Calculated properties

Calculations on Mg2Na3P5O16 (P2/c) (at a temperature of 600 K) with r²SCAN yield a 50% quantile of the κL-weighted phonon frequency distribution of 66 cm^-1 and a 90% quantile of the κL-weighted phonon frequency distribution of 536 cm^-1.
Calculations on Bi3Sb2 (Cm) with r²SCAN+rVV10 yield a mean net atomic charge of Bi from Bader analysis of 0.15 e and a mean net atomic charge of Sb from Bader analysis of -0.23 e.
With GGA-PBEsol, we obtain for Al2CuTi (I-4m2) a lowest zone-center optical phonon frequency (negative if imaginary) of 165.8 cm^-1, a phonon-induced electrical resistivity parallel to the basal plane at 300 K of 38.00 μΩ-cm, a 300 K lattice-scattering resistivity along c of 27.64 μΩ-cm, an electron-phonon mass enhancement parameter λ of 0.654 and an electron mean free path λ (300 K) of 3.253 nm.
With r²SCAN+SOC, we obtain for a (100)-oriented TiZrAs surface (I4/mmm) (7.5 Å thick film) a work function Φ of 3.73 eV.